Calculated properties

crystal  symmetry  method  result
YPt2  P63/mmc  DFT (r2SCAN)  volume of the conventional unit cell (Z = 4) 224.8 Å³
pyrochlore Y2Mo2O7  -  DFT (PBEsol)  volume of the conventional unit cell 1065 Å³; number of formula units Z 8
NaLi2F3  Immm, orthorhombic  DFT (PBEsol)  volume of the conventional unit cell (Z = 2) 119.4 Å³
La3Ni2In7  Cmmm  DFT (r2SCAN)  volume of the conventional unit cell (Z = 2) 599.0 Å³